First-principles data

Compound, Space group, System, observed, Method, Remark, Result
CuKI2, I-42d, -, -, hybrid DFT (HSE06), -, softest optical mode frequency at q = 0 (negative if unstable) 20.48 cm-1
cubic Laves phase LaAl2, Fd-3m, dilute Mo solute, -, DFT (r2SCAN), it replaces Al; with a chemical potential of -0.69 eV for the replaced atom, solution energy relative to the elemental solute 0.73 eV
La4AuTe3, Pm-3m, -, -, r²SCAN+rVV10, -, theoretical bandgap energy 0.00 eV
Ga3IrNb12, Pmmm, -, -, DFT (r2SCAN), -, bandgap calculated with spin–orbit coupling (SOC) 0.00 eV
chalcopyrite InAgSe2, I-42d, "antisite In on the Ag sublattice (In_Ag), in the growth that favours it most", -, r²SCAN+rVV10 with HSE06 band edges, further charges may be stable, defect formation energy E^f for a mid-gap Fermi level 0.21 eV
AuBi24Sb7S48, P1, -, -, r²SCAN+rVV10, -, formation energy per atom -0.37 eV per atom
C10H8Br2Fe, P21, -, -, r²SCAN+rVV10 shifted to the HSE06 gap, -, n(589 nm) at 41° from the a axis 1.76; refractive index along the b axis at 589 nm 1.89; index of refraction at 589 nm for light polarized 33° from the c-axis 1.90
Sn2GeBr6, P-3m1, -, -, r²SCAN+rVV10, -, formation energy per atom -0.69 eV per atom
(0001) 2H-MoS2 surface, -, "top layer S, then Mo", -, r²SCAN+rVV10, -, cleavage energy 24.0 meV/Å^2; isotropic part of the surface stress tensor (positive for tension) 0.0 N/m
CoLaSi, P4/nmm, -, -, r²SCAN+rVV10, "metallic, and in good metals electrons carry most of the heat", Pugh's ratio B/G 1.61; longitudinal sound velocity v_L 4.07 km s⁻¹; shear sound velocity 2.37 km s⁻¹; Debye-averaged speed of sound 2.63 km s⁻¹; Debye temperature 290 K; minimum lattice thermal conductivity 0.67 W/m-K
BeNiLa2I, P-6m2, -, -, r²SCAN+rVV10, -, real permittivity ε′ at 633 nm 2.1; imaginary relative permittivity (2nk) at 633 nm 12
paraelectric CsH2PO4, -, -, -, r²SCANh, -, bulk modulus B_0 24 GPa
Zn(0001) bonded to TiO2-terminated cubic perovskite-type SrTiO3(001), -, -, -, r²SCAN+rVV10, this method failed a lab check: a work of adhesion's change between two substrates, reversible work per unit area to separate the interface into two free surfaces 0.69 J m⁻²; work of adhesion W_ad (at most 2γ_metal) 0.69 J m⁻²
BaSb2Te4, Pnma, no spin, -, HSEsol, -, formation energy per atom -0.67 eV per atom
CIN, R3m, at 1 GPa, -, DFT (LDA), -, softest optical mode frequency at q = 0 (negative if unstable) 171.0 cm-1
CrTc2C2, P63/mmc, "(20-21) surface, no spin", -, DFT (r2SCAN), -, E_surf 3.30 J m⁻²
alpha-MoO3, -, -, refractive index = 2.3, r²SCAN+rVV10 shifted to the HSE06 gap, -, real part of the refractive index for E ∥ a at 589 nm 2.40; refractive index along the b axis at 589 nm 2.36; refractive index n in the crystallographic c direction at λ = 589 nm 2.47
Tl2C2O4, P2_1/c, holes, -, HSE06 + SOC, -, (PF/τ)_max (300 K) 16 ×10¹⁰ W/(m K² s); (PF/τ)_max (600 K) 32 ×10¹⁰ W/(m K² s); (PF/τ)_max (900 K) 38 ×10¹⁰ W/(m K² s)
RuP3O9, P2_1/c, -, -, DFT (r2SCAN), -, bulk modulus B_0 49 GPa
Fm-3m Ir(111) on P63/mmc GaS(0001), -, -, -, r²SCAN+rVV10, -, shortest distance across the interface 2.36 Å; interfacial dipole energy 1.15 eV
VSi2, Fddd, -, -, DFT (r2SCAN), -, phonon cutoff frequency 483 cm-1; DOS-weighted average phonon frequency ω_av 311 cm-1; widest gap in the phonon density of states 0 cm-1
PtS, P4_2/m, "substitutional Re on the Pt site (Re_Pt) (site 2 of 3), 1 in 16", "PtS (tetragonal, B17, P42/mmc): band gap = 0.64 eV (polycrystal, thermal gap, p-type)", DD-RSH-CAM, -, theoretical max. energy gap near E_F 0.540 eV; theoretical energy gap between occupied and unoccupied states 0.540 eV; net μ_spin per cell 3 μ_B; max. atomic spin moment m_s 1.961 μ_B
IrBa2O6, Fm-3m, -, -, MS-PBEl, -, DOS near E_F (about ±0.2 eV) 0.697 states/eV per atom
TiZr3Pb4O12, P1, "substitutional Tl on the Pb site (Tl_Pb), site 1a at 0.24 0.5 0.74, in the growth that favours it most", -, r²SCAN with HSE06 band edges, -, defect formation energy E^f for a mid-gap Fermi level -0.17 eV